r²SCAN+rVV10 predicts that Sr3GaSb (C2/m) has a calculated band gap with SOC of 0.00 eV. r²SCAN+rVV10 gives aluminum fluoride (01-12) on a boron arsenide (110) substrate a W_sep of 0.68 J/m^2, a shortest nearest-neighbor distance across the interface of 1.52 angstrom and an interface dipole of 0.59 eV.